Calculated properties

r2SCAN+D3(BJ) predicts that Pt5S3Se5Te2 (space group P3m1) has a volume of 21 Å³ per atom. DFT (r2SCAN) gives tetragonal BaAg6P2 (space group #123) a bulk modulus of 60 GPa. r2SCAN+rVV10 gives the HfSiO4 (100)/Ru (0001) interface (remark: this method failed a lab check: a work of adhesion's change between two substrates) a work of separation of 1.26 J/m², a work of adhesion (at most twice the metal's surface energy) of 1.26 J/m² and a contact angle of 128 degrees. r2SCAN+rVV10 predicts that trigonal CaPbSnSe3 (space group #156) has a volume of 27 Å³ per atom. r2SCAN+U gives monoclinic Sr2BiNiO6 (space group #14) a sizes of spin moments (with spin-orbit coupling, Ni) of 1.12 μB and a net spin moment (with spin-orbit coupling) of 1.00 μB per formula unit. DFT (r2SCAN) gives cubic Pd2ZrIn (space group #225) a states at the Fermi level per eV per atom of its element (Pd 4d) of 0.36, a states at the Fermi level per eV per atom of its element (Zr 4d) of 1.19, a states at the Fermi level per eV per atom of its element (In 5s) of 0.029 and a states at the Fermi level per eV per atom of its element (In 5p) of 0.49. LC-ωPBE predicts that monoclinic K3CdB5O10 (space group #14) (with r2SCAN cell and atomic positions) has a theoretical least direct gap of 11.41 eV. r2SCAN+U predicts that tetragonal KRa2Cr2F11 (space group #139) has a mean electron effective mass of 5.70 electron masses.